Simulation summary

Au4PtBa8 (R-3m) was studied in r2SCAN meta-GGA, where its colour parameter L* equals 82, its a* (CIELAB colour) equals -5, its b* (CIELAB color) equals 17 and its chroma (C*ab) equals 18.
AlZnRuNi (F-43m) was studied in r2SCAN meta-GGA, where its colour parameter L* equals 77, its a* (CIELAB colour) equals 0.00, its b* (CIELAB color) equals 2 and its chroma (C*ab) equals 2.
Within r2SCAN meta-GGA, AuPdCaGe2 (I-4m2) is found to have a colour parameter L* of 73, an a* (CIELAB colour) of 5, a b* (CIELAB color) of 3 and a chroma (C*ab) of 6.
Within r2SCAN meta-GGA, HfTa2Fe3 (P4/mmm) is found to have a colour parameter L* of 78, an a* (CIELAB colour) of 0.00, a b* (CIELAB color) of 0.00 and a chroma (C*ab) of 0.00.
Within r2SCAN meta-GGA, PdScY2O (P4/mmm) is found to have a colour parameter L* of 77, an a* (CIELAB colour) of -11, a b* (CIELAB color) of 15 and a chroma (C*ab) of 19.
Within r2SCAN meta-GGA, GaCr8Ta3 (P3m1) is found to have a colour parameter L* of 82, an a* (CIELAB colour) of -1, a b* (CIELAB color) of -1 and a chroma (C*ab) of 1.
Sn2Au2Sr (I4/mmm) was studied in r2SCAN meta-GGA, where its colour parameter L* equals 79, its a* (CIELAB colour) equals -3, its b* (CIELAB color) equals -3 and its chroma (C*ab) equals 4.
Within r2SCAN meta-GGA, AlIrZr (Pnma) is found to have a colour parameter L* of 76, an a* (CIELAB colour) of 1, a b* (CIELAB color) of 0.00 and a chroma (C*ab) of 1.
Zn4PdCa2Si3 (P-4m2) was studied in r2SCAN meta-GGA, where its colour parameter L* equals 74, its a* (CIELAB colour) equals 2, its b* (CIELAB color) equals -5 and its chroma (C*ab) equals 6.
Within r2SCAN meta-GGA, Sn3Rh4MgBa2 (P-4m2) is found to have a colour parameter L* of 78, an a* (CIELAB colour) of -6, a b* (CIELAB color) of 1 and a chroma (C*ab) of 6.
Within r2SCAN meta-GGA, Zn2Mg15Sr2 (R-3m) is found to have a colour parameter L* of 92, an a* (CIELAB colour) of 0.00, a b* (CIELAB color) of 0.00 and a chroma (C*ab) of 0.00.
Within r2SCAN+rVV10, B2 CeTe is found to have a colour parameter L* of 60, an a* (CIELAB colour) of -3, a b* (CIELAB color) of -5 and a chroma (C*ab) of 6.